Computed values

RhCu2Al4 (space group C2/m); hybrid DFT (HSE06); unit cell volume 196.8 Å³; number of atoms in the cell 14; volume per atom 14.06 Å³